Compound & Space group & Theory & Result \\
\hline
AgCu5Sn2 & Pmm2 & GGA-PBEsol & unit cell volume (Z = 1) 117.0 Å³ \\
orthorhombic Mg1 S3 Zn2 & Cmc2$_1$ & r²SCAN & unit cell volume (24 atoms) 494.4 Å³ \\
monoclinic Cl2 Hf1 S4 Tl2 Zr1 & Pm & LDA & unit cell volume 240.6 Å³; number of formula units Z 1 \\
paradamite (Zn$_2$(AsO$_4$)(OH)) & - & r²SCAN & unit cell volume 207.5 Å³; number of atoms in the cell 18 \\